crystal, space group, system, functional, remark, result
CdCu₂SiSeS₃, "Cm, #8", Cr_Cu, HSE06 hybrid DFT, -, trap level Et − Ev (+/0) 0.93 eV; trap depth Ec − Et (+/0) 1.16 eV
Li2GeSe3, Imm2, -, SG4, -, lowest Γ-point phonon frequency excluding acoustic modes (imaginary reported as negative) 40.26 cm⁻¹
Ti₂CaSrO₆, "Cmcm, #63", -, r2SCAN meta-GGA, -, energy above the convex hull 15 meV atom⁻¹; atomization energy per atom 6.46 eV atom⁻¹; density 4.59 g cm⁻³
Bi₂AgF₈, "C2/m, #12", -, HSE06 hybrid DFT, -, largest absolute integrated magnetization in any Ag atomic sphere 0.62 μ_B; largest absolute integrated magnetization in any F atomic sphere 0.10 μ_B
WCaON₂, "P1, #1", -, r2SCAN+SOC, "The undoped crystal's own electrons and holes change the coefficient by 10 μV/K or more up to 10¹⁸ per cm³ at 900 K, and the second set's often at heavier doping and lower temperature too. Those values hang on the gap, and on giving electrons and holes the same relaxation time. r2SCAN usually makes a gap too narrow. HSE06 gives these bands a gap of 1.62 eV", "intrinsic charge-carrier density (ni, 600 K) 6.3e+15 cm⁻³; intrinsic charge-carrier density (ni, 900 K) 3.7e+17 cm⁻³"
OF₂ (oxygen difluoride), "Aea2, #41", -, r2SCAN meta-GGA, -, total magnetic moment per atom 0.00 Bohr magnetons per atom
Ca3Ga2P4, C2/c, "Ga on Ca's site, site 4e at 0 0.1 0.25, in the growth that favours it most", r2SCAN with HSE06 band edges, further charges may be stable, defect formation energy E^f for a mid-gap Fermi level 1.66 eV
Rh₄Mg₂La₂B, "I4/mmm, #139", -, r2SCAN meta-GGA, -, free-carrier plasma frequency 3.70 eV; square root of the mean-square Fermi velocity 4.38 ×10⁵ m/s; product of electrical resistivity ρ and carrier mean free path λ 16.6 ×10⁻¹⁶ Ω m²; minimum unscreened plasma frequency 3.51 eV; max. plasma freq. 3.79 eV; figure of merit ρλ along the optimal transport axis 16.6 ×10⁻¹⁶ Ω m²
BP(100)/SrS₂(001) junction, -, -, r2SCAN+rVV10 with HSE06 band edges, -, Ev(film) - Ev(substrate) 0.86 eV; Ec(film) - Ec(substrate) 0.43 eV
MnWHf, "Imma, #74", -, r2SCAN meta-GGA, -, electronic density of states N(EF) with SO coupling 0.49 per eV per atom; spin-orbit-corrected cohesive energy E_coh 5.73 eV atom⁻¹
Zn₂Pt₂MgLa, "P3̄m1, #164", -, r2SCAN meta-GGA, -, average Bader charge of La 1.65 e; average Bader charge of Mg 1.60 e; average Bader charge of Pt -1.70 e; average Bader charge of Zn 0.08 e
In₃Mn₂Hf₃, "P6̄2m, #189", -, r2SCAN meta-GGA, -, absolute value of the nuclear quadrupole coupling constant of manganese 2.30 MHz; highest Mn NQR frequency 0.689 MHz; In-site Vzz -10.5 ×10²¹ V/m²; In quadrupolar asymmetry parameter ηQ 0.50; absolute value of the nuclear quadrupole coupling constant of indium 195 MHz; highest In NQR frequency 31.9 MHz
stannite-type SnHgCu₂S₄, -, free carriers (electrons), HSE06+SOC, -, thermopower S with 1e+18 carriers/cm³ at room temperature -224 μV/K; thermopower S with 1e+19 carriers/cm³ at room temperature -79 μV/K; thermopower S with 1e+20 carriers/cm³ at room temperature -25 μV/K
PtBa₅, "Cm, #8", -, r2SCAN meta-GGA, -, free-carrier plasma frequency 0.90 eV; square root of the mean-square Fermi velocity 1.56 ×10⁵ m/s; product of electrical resistivity ρ and carrier mean free path λ 109 ×10⁻¹⁶ Ω m²; minimum unscreened plasma frequency 0.71 eV; max. plasma freq. 1.05 eV; figure of merit ρλ along the optimal transport axis 86.8 ×10⁻¹⁶ Ω m²
AgAs₂O₆, "C2/c, #15", -, r2SCAN meta-GGA, -, energy above the convex hull 84 meV atom⁻¹; atomization energy per atom 3.82 eV atom⁻¹; density 4.60 g cm⁻³
(101̄0) Ti₅Si surface, "R32, #155", film thickness 4.3 Å, HSE06 hybrid DFT, doubtful: it includes the strain energy of another functional's geometry, surface energy σ 2.05 J/m²